DFT results

1. α-W: the bands' velocities (r2SCAN, with PBEsol's spin-orbit correction) unscreened free-carrier plasma energy (r2SCAN meta-GGA, any SOC correction included) 6.77 eV